DFT results

Q: What does r²SCAN+U give for Np3CdRb4O12 [Im-3m, cubic]?
A: The Rb-site V_zz is 1.40 ×10²¹ V/m², the rubidium electric field gradient (EFG) asymmetry parameter is 0.00, the magnitude of the Rb quadrupole coupling constant is 4.52 MHz, the highest NQR transition frequency for Rb is 2.26 MHz and the Cd-site V_zz is 0.00 ×10²¹ V/m².

Task: estimate the HSE06 result for Ga5N2P2As [C2, monoclinic] (C2 order).
Answer: calculated band gap E_g 1.4 eV

Task: estimate the r2SCAN result for Pt4Sr5 [Pnma, orthorhombic].
Answer: mean Bader charge on strontium atoms 1.32 e and mean Bader charge on platinum atoms -1.66 e

Q: What does r2SCAN give for CdZnNi6 [P-6m2, hexagonal]?
A: The DOS within ~0.2 eV of E_F is 0.840 states/eV per atom, the spin polarisation in the vicinity of the Fermi level is -62.71 % and the largest local magnetic moment (spin contribution) is 0.532 μB.

Q: What does SCAN+rVV10 give for Sn2GaAg [P4/mmm, tetragonal]?
A: The formation energy per atom is 0.2 eV atom⁻¹.

In the lab, Al2Ca (Fd-3m) shows a = 8.04 Å (C15 (Cu2Mg type), diffraction).
Task: estimate the rev-vdW-DF2 result for C15 Al2Ca [Fd-3m, cubic].
Answer: lattice parameter along the a axis 7.962 Å

Task: estimate the r2SCAN result for VNbCaO6 [P-31c, trigonal].
Answer: energy above hull (E_hull) 85 meV/atom, atomization energy per atom 6.25 eV atom⁻¹ and mass density 4.14 g/cm³

Q: What does r²SCAN+rVV10 give for Pu2AgK3S6 [C2/m, monoclinic]?
A: The Pu-site μ_spin magnitude (incl. SOC) is 3.84 μB and the net spin moment with SOC is 7.73 μB per formula unit.